{"formula": "intermetallic Ti3Cu4", "sg": "I4/mmm", "xc": "r2SCAN meta-GGA", "absorption of a small sphere in water (400 to 700 nm) [μm²/μm³]": 14, "absorption of a small sphere in water (700 to 1350 nm) [μm²/μm³]": 3.8}
{"formula": "LaPt2Ge", "sg": "Pnma", "xc": "r2SCAN meta-GGA", "absorption of a small sphere in water (400 to 700 nm) [μm²/μm³]": 13, "absorption of a small sphere in water (700 to 1350 nm) [μm²/μm³]": 4.1}
{"formula": "HoNiSn", "sg": "Pnma", "xc": "r2SCAN meta-GGA", "absorption of a small sphere in water (400 to 700 nm) [μm²/μm³]": 16, "absorption of a small sphere in water (700 to 1350 nm) [μm²/μm³]": 6.8}
{"formula": "HfCuAgZn", "sg": "F-43m", "xc": "r2SCAN meta-GGA", "absorption of a small sphere in water (400 to 700 nm) [μm²/μm³]": 19, "absorption of a small sphere in water (700 to 1350 nm) [μm²/μm³]": 5.8}